Simulation summary

We ran DFT-r2SCAN on SrCrO4 (P2_1/c, no. 14) and found that its isochoric heat capacity (50 K) is 27.6 J/(mol K), its isochoric heat capacity (100 K) is 59.4 J/(mol K), its isochoric heat capacity (200 K) is 92.4 J/(mol K), its isochoric heat capacity (298 K) is 110.4 J/(mol K), its isochoric heat capacity (600 K) is 135.0 J/(mol K) and its isochoric heat capacity (1000 K) is 144.0 J/(mol K).
When CoNi4Ir7 (Cmmm) is calculated with PBEsol+DMFT, the electronic heat capacity coefficient γ is 48.79 mJ/(mol K²).